Calculated properties

At the r2SCAN level, Ru2Co2Y2CaSrSi4 (P4mm, no. 99) (remark: the magnetic order is undecided) shows a max. atomic moment of 0.82 μB, a magnetization of 0.00 T, a magnitude of the spin polarization at the Fermi level of 0.00 % and an energy of the lowest non-ferromagnetic order relative to the ferromagnetic state of 0.0 meV per magnetic atom.
According to r2SCAN+U, Co2CuO4 (P-1, no. 2) has a max. atomic moment of 0.64 μB, a magnetization of 0.00 T and an energy of the lowest non-ferromagnetic order relative to the ferromagnetic state of -36 meV per magnetic atom.